| crystal | symmetry | method | result |
|---|---|---|---|
| ScAlN2 | Pna2_1 | r2SCAN meta-GGA | unit cell volume 194.0 Å³; number of formula units Z 4 |
| Zr3Ti3NiTe2 | P-62m | r2SCAN meta-GGA | unit-cell volume 173.2 Å³; number of atoms in the cell 9; volume per atom 19.24 Å³ |
| Zr5AuSn3 | P6_3/mcm | r2SCAN meta-GGA | unit-cell volume 393.2 Å³; number of formula units Z 2 |
| NbSi3C3Sn | Pm | DFT (PBEsol) | unit cell volume 109.0 Å³; number of atoms in the cell 8; volume per atom 13.63 Å³ |
| thallium chloride | Immm | r²SCAN+rVV10 | cell volume (Z = 6) 342.5 Å³ |
| MnS | Pm-3m | r2SCAN meta-GGA | conventional cell volume (2 atoms) 32.10 Å³ |
| Pb3Ge5Br16 | Cm | r²SCAN+rVV10 | cell volume V 1578 Å³; number of formula units Z 2 |
| Ag6Al5 | Cm | r2SCAN meta-GGA | unit-cell volume 362.8 Å³; number of atoms in the cell 22 |
| tetragonal SrCuO2 | - | SevenNet-0 (machine-learned potential) | unit-cell volume 54.33 Å³; number of atoms in the cell 4 |
| PtTe2 | C2/m | optB88-vdW | unit-cell volume 162.1 Å³; number of atoms in the cell 6 |
| ZrNbAs | I4/mmm | r²SCAN+rVV10 | unit-cell volume (Z = 4) 219.4 Å³; volume per atom 18.28 Å³ |
| SnGe5N8 | F-43m | PET-MAD-S 1.6 (machine-learned potential) | cell volume 584.8 Å³; number of formula units Z 4 |
| HfTi2Mo | P4/mmm | r2SCAN meta-GGA | cell volume 71.16 Å³; number of formula units Z 1 |
| Al4N3P | P-6m2 | r²SCAN+D3(BJ) | cell volume V 143.9 Å³; number of formula units Z 1 |
| CsCl-type OsAl | - | r2SCAN meta-GGA | cell volume (2 atoms) 26.92 Å³ |
| Rh2Sb | P6_3/mmc | MACE-MPA-0 (machine-learned potential) | volume of the conventional unit cell (6 atoms) 109.6 Å³; volume per atom 18.27 Å³ |
| CoMn2S3 | P-4m2 | r²SCAN+rVV10 | volume of the unit cell (12 atoms) 237.4 Å³ |
| SrCo2Rh3 | P6/mmm | r2SCAN meta-GGA | unit cell volume 101.0 Å³; number of formula units Z 1 |
| PbSnSSe | Pmm2 | r²SCAN+rVV10 | cell volume (8 atoms) 208.5 Å³ |
| NiBiIn4 | P4/mmm | PET-OMat-S (machine-learned potential) | unit cell volume 157.3 Å³; number of atoms in the cell 6; volume per atom 26.22 Å³ |
| silver subfluoride (Ag2F) | P-3m1 | DFT (PBE) | volume of the unit cell (3 atoms) 46.48 Å³ |
| double perovskite barium calcium tungstate | Fm-3m | r2SCAN meta-GGA | unit-cell volume 593.7 Å³; number of formula units Z 4 |
| Hf3Ge2 | P4/mbm | r2SCAN meta-GGA | cell volume V (Z = 2) 187.5 Å³; volume per atom 18.75 Å³ |
| HfNi2GaAs | I4mm | DFT (PBE) | unit-cell volume (10 atoms) 149.0 Å³ |
| Zr4Co | Ibam | DFT (PBEsol) | unit cell volume (20 atoms) 395.8 Å³; volume per atom 19.79 Å³ |
| Pb3Hg3S2Te4 | P3m1 | PET-MAD-S 1.6 (machine-learned potential) | cell volume 445.8 Å³; number of formula units Z 1; volume per atom 37.15 Å³ |
| Sr2HgAsP | Cmc2_1 | r²SCAN+rVV10 | cell volume (Z = 4) 549.8 Å³; volume per atom 27.49 Å³ |
| ZnHg3STe3 | Pmm2 | r2SCAN meta-GGA | cell volume V 247.8 Å³; number of atoms in the cell 8 |
| iron(II) sulfide | P4/nmm | rev-vdW-DF2 | cell volume V (4 atoms) 63.42 Å³; volume per atom 15.86 Å³ |
| Ni3Sn | Pmmn | SevenNet-l3i5 (machine-learned potential) | volume of the conventional unit cell 103.4 Å³; number of atoms in the cell 8 |
| AuPbBi | I4mm | r2SCAN meta-GGA | cell volume (Z = 2) 159.7 Å³ |
| TaNb2CN2 | Immm | MACE-MPA-0 (machine-learned potential) | conventional cell volume 133.4 Å³; number of formula units Z 2 |